DFT results

* Fe₄Ru₈Ga₃Ge (R3̄m): r2SCAN shear modulus 121 GPa, Young's modulus 310 GPa, Poisson ratio 0.28, density 10.3 g/cm³, hydrostatic bulk modulus 239 GPa, universal anisotropy index 0.28
* CuCo₂FeCr₈S₁₆ (R3m): r2SCAN shear modulus 46.5 GPa, Young's modulus 120 GPa, Poisson ratio 0.29, density 3.98 g/cm³, hydrostatic bulk modulus 93.5 GPa, universal anisotropy index 0.11
* Y₂CuSi (P2₁/m): r2SCAN shear modulus 45.9 GPa, Young's modulus 116 GPa, Poisson ratio 0.26, density 5.08 g/cm³, hydrostatic bulk modulus 78.9 GPa, universal anisotropy index 0.40
* BaMgCuAs₂ (I4̄m2): r2SCAN shear modulus 23.5 GPa, Young's modulus 61.2 GPa, Poisson ratio 0.30, density 5.40 g/cm³, hydrostatic bulk modulus 50.1 GPa, universal anisotropy index 1.3
* Y₂In₃ (Fdd2): r2SCAN shear modulus 34 GPa, Young's modulus 88 GPa
* Er5Mo2O12 (C2): r²SCAN+U shear modulus 73.9 GPa, Young's modulus 194 GPa, Poisson ratio 0.31, density 8.32 g/cm³, hydrostatic bulk modulus 174 GPa, universal anisotropy index 0.46
* Ca₅In₄Ge (P4/mmm): r2SCAN shear modulus 21.9 GPa, Young's modulus 55.6 GPa, Poisson ratio 0.27, density 4.45 g/cm³, hydrostatic bulk modulus 39.6 GPa, universal anisotropy index 2.7
* LaRh₃Ge₂ (P6/mmm): r2SCAN shear modulus 87.4 GPa, Young's modulus 222 GPa, Poisson ratio 0.27, density 9.38 g/cm³, hydrostatic bulk modulus 162 GPa, universal anisotropy index 0.07
* ordered Mg₀.₇₅Hg₀.₂₅Te (I4̄2m): r²SCAN+rVV10 shear modulus 13 GPa, Young's modulus 35 GPa
* Ta₄NbB₆ (Cmmm): r2SCAN shear modulus 227 GPa, Young's modulus 545 GPa
* Ba2La3Si3O12F (P63/m): r2SCAN shear modulus 49.0 GPa, Young's modulus 128 GPa, Poisson ratio 0.30, density 5.18 g/cm³, hydrostatic bulk modulus 107 GPa, universal anisotropy index 0.03
* CuMnO2 (C2/m): r²SCAN+U+rVV10 shear modulus 43 GPa, Young's modulus 117 GPa
* Sc₄Ni₂PdCu (R3̄m): r2SCAN shear modulus 45.2 GPa, Young's modulus 119 GPa, Poisson ratio 0.32, density 5.87 g/cm³, hydrostatic bulk modulus 112 GPa, universal anisotropy index 0.00
* GaCr₃HfSe₈ (R3m): r2SCAN shear modulus 31.4 GPa, Young's modulus 79.4 GPa, Poisson ratio 0.26, density 5.86 g/cm³, hydrostatic bulk modulus 56.2 GPa, universal anisotropy index 0.25
* Ba₂Au₃Zn (Imm2): r²SCAN+rVV10 shear modulus 15 GPa, Young's modulus 40 GPa
* CuSeF6 (P-1): r2SCAN shear modulus 21.5 GPa, Young's modulus 50.6 GPa, Poisson ratio 0.18, density 4.12 g/cm³, hydrostatic bulk modulus 21.8 GPa, universal anisotropy index 2.9
* C₁₂H₁₆FeN₂O₈ (C2/m): r²SCAN+rVV10 shear modulus 6.9 GPa, Young's modulus 18.5 GPa, Poisson ratio 0.35, density 1.79 g/cm³, hydrostatic bulk modulus 17.5 GPa, universal anisotropy index 7.1
* Sc2Cu2Zn15 (R-3m): r2SCAN shear modulus 51.2 GPa, Young's modulus 132 GPa, Poisson ratio 0.29, density 7.16 g/cm³, hydrostatic bulk modulus 103 GPa, universal anisotropy index 0.08
* Y₄Ga₃Sn (Pmm2): r2SCAN shear modulus 48.5 GPa, Young's modulus 119 GPa, Poisson ratio 0.22, density 5.72 g/cm³, hydrostatic bulk modulus 72.0 GPa, universal anisotropy index 0.37
* RbNi12CuZn9Sb2 (P4mm): r2SCAN shear modulus 43 GPa, Young's modulus 111 GPa
* AgFe(SeO₄)₂ (C2/m): r²SCAN+U shear modulus 24 GPa, Young's modulus 62 GPa
* V₆AuAl (Pm3̄): r2SCAN shear modulus 77.2 GPa, Young's modulus 196 GPa, Poisson ratio 0.27, density 7.71 g/cm³, hydrostatic bulk modulus 141 GPa, universal anisotropy index 0.18
* Tb₄Sb₃ (I4̄3d): r²SCAN+rVV10 shear modulus 35.7 GPa, Young's modulus 92.2 GPa, Poisson ratio 0.29, density 8.65 g/cm³, hydrostatic bulk modulus 74.3 GPa, universal anisotropy index 0.26
* Mn₂RhSe₄ (Cm): r2SCAN shear modulus 27.3 GPa, Young's modulus 71.0 GPa, Poisson ratio 0.30, density 6.24 g/cm³, hydrostatic bulk modulus 58.1 GPa, universal anisotropy index 0.28
* Mg₂Ag₃Au₂ (C2/m): r2SCAN shear modulus 31.2 GPa, Young's modulus 84.5 GPa, Poisson ratio 0.35, density 10.4 g/cm³, hydrostatic bulk modulus 96.9 GPa, universal anisotropy index 2.2
* LuFe₄As₂ (P4₂/mnm): r2SCAN shear modulus 35 GPa, Young's modulus 96 GPa
* SbAsTe₃ (C2/m): r²SCAN+rVV10 shear modulus 17.1 GPa, Young's modulus 41.7 GPa, Poisson ratio 0.22, density 6.12 g/cm³, hydrostatic bulk modulus 22.9 GPa, universal anisotropy index 2.3
* Cd₂OTe (I4̄2d): r2SCAN shear modulus 15 GPa, Young's modulus 41 GPa
* BaSrSc6Ti2Os6Sb2 (P4mm): r2SCAN shear modulus 46 GPa, Young's modulus 114 GPa
* NaOH·4H2O (P212121): r²SCAN+rVV10 shear modulus 7.3 GPa, Young's modulus 19.3 GPa, Poisson ratio 0.31, density 1.55 g/cm³, hydrostatic bulk modulus 16.6 GPa, universal anisotropy index 2.8
* Ti₂MoIr (Fm3̄m): r2SCAN shear modulus 91.6 GPa, Young's modulus 242 GPa, Poisson ratio 0.32, density 10.6 g/cm³, hydrostatic bulk modulus 221 GPa, universal anisotropy index 0.17
* Mg4ZnSe5 (R3m): r²SCAN+rVV10 shear modulus 18.7 GPa, Young's modulus 50.2 GPa, Poisson ratio 0.34, density 3.66 g/cm³, hydrostatic bulk modulus 53.5 GPa, universal anisotropy index 1.2